Task: estimate the r2SCAN with HSE06 band edges result for a Mg_Sc center in ordered Sc0.25Al0.75N [Cm, no. 8].
Answer: (0/−1) thermodynamic transition level above the valence band edge 1.17 eV and (0/−1) thermodynamic transition level below the conduction band edge 3.85 eV

Q: What does PBEsol give for Co2InS2 [I4/mmm]?
A: The N(E) within ~0.4 eV of EF is 0.753 states/eV per atom, the spin polarisation near the Fermi level is 16.89 % and the maximum local spin moment is 0.723 μ_B.

Q: What does r2SCAN give for Sr2HfTcO6 [Fm-3m, no. 225]?
A: The absolute value of eQV_zz/h at the hafnium nucleus is 29.6 MHz, the highest-frequency Hf NQR line is 6.34 MHz, the electric field gradient Vzz at Tc is -0.17 ×10²¹ V/m², the electric field gradient asymmetry η at the technetium nucleus is 0.00, the absolute value of eQV_zz/h at the technetium nucleus is 0.530 MHz and the highest-frequency Tc NQR line is 0.088 MHz.

Q: What does r2SCAN+rVV10 give for BaCuSb [P-6m2, no. 187]?
A: The Re εr at 633 nm wavelength is 3.7 and the imaginary dielectric function ε2(633 nm) is 29.

Task: estimate the r2SCAN result for PdPtAuB [R3m, no. 160].
Answer: absolute value of eQV_zz/h at the boron nucleus 0.759 MHz and highest-frequency B NQR line 0.379 MHz

Q: What does r2SCAN+rVV10 give for a film of Cu(111) [Fm-3m] on Sb2S3(100) [Pnma] (remark: this method failed a lab check: work of separation)?
A: The ideal work of separation is 1.00 J/m2.

Q: What does r2SCAN give for Sc3Co2Al [P4/mmm, no. 123]?
A: The resistivity × MFP, worst axis is 297 ×10⁻¹⁶ Ω m².

Q: What does r2SCAN give for Sr2Zn7 [R-3m, no. 166]?
A: The elastic shear modulus is 28.0 GPa, the modulus of elasticity is 71.8 GPa, the Poisson ratio is 0.28, the ρ is 5.98 g cm⁻³, the bulk modulus is 55.0 GPa and the universal anisotropy index (5G_V/GR + KV/KR − 6) is 0.22.